Simulation summary

| compound | symmetry | method | result |
|---|---|---|---|
| Zr2Te (zirconium telluride) | P63/mmc | r²SCAN | unit-cell volume (6 atoms) 147.4 Å³ |
| ordered W0.8Mo0.2 | I4/m | r²SCAN | unit-cell volume 158.5 Å³; number of atoms in the cell 10 |
| AlSbO4 | P21212 | r²SCAN | unit-cell volume 120.7 Å³; number of atoms in the cell 12 |
| Ba3Nb2O7 (barium niobium oxide) | I4/mmm | r²SCAN | unit-cell volume (24 atoms) 362.9 Å³ |
| BaMnFe4O8 (barium manganese iron oxide) | P31c | r2SCAN+U | unit-cell volume 353.6 Å³; number of formula units Z 2 |
| Ca4CoO6 (calcium cobalt oxide) | R-3c | r2SCAN+rVV10 | unit-cell volume (hexagonal axes) 785.4 Å³; number of atoms in the cell 66 |
| PdAlSn intermetallic | F-43m | LDA | unit-cell volume (Z = 4) 226.2 Å³ |
| K2MnI5 (potassium manganese iodide) | I4mm | SevenNet-l3i5 (machine-learned potential) | unit-cell volume 722.9 Å³; number of formula units Z 2 |
| L12 Fe3Pt | - | LAK | unit-cell volume (Z = 1) 55.16 Å³ |
| Nb5Ge (niobium germanide) | Cmmm | PET-OMat-S (machine-learned potential) | unit-cell volume 213.4 Å³; number of atoms in the cell 12 |
| HgZn4Se2Te3 | R3m | Stillinger-Weber (force field) | unit-cell volume (hexagonal axes) 806.6 Å³; number of formula units Z 3 |
| ZnY2F8 (zinc yttrium fluoride) | C2/m | SevenNet-0 (machine-learned potential) | unit-cell volume 302.0 Å³; number of formula units Z 2 |
| MnCo4Ru2B5 | P-3m1 | r²SCAN | unit-cell volume 117.1 Å³; number of atoms in the cell 12 |
| TiWGe2Si2 | Amm2 | GGA-PBE | unit-cell volume (12 atoms) 177.8 Å³ |
| SrCoN2 (strontium cobalt nitride) | Cmce | GGA-PBEsol | unit-cell volume (32 atoms) 433.4 Å³; volume per atom 13.54 Å³ |
| ordered BiTe0.5Se0.5 | P3m1 | GFN1-xTB (tight binding) | unit-cell volume (12 atoms) 342.7 Å³; volume per atom 28.56 Å³ |